CrMnRbF6 in P312, trigonal
functional: r2SCAN+U
Mn quadrupolar coupling magnitude: 21.9 MHz
highest nuclear quadrupole resonance frequency of manganese: 6.57 MHz
EFG V_zz (Cr): 0.49 ×10²¹ V/m²
η of the EFG at Cr: 0.00
Cr quadrupolar coupling magnitude: 1.78 MHz
highest nuclear quadrupole resonance frequency of chromium: 0.891 MHz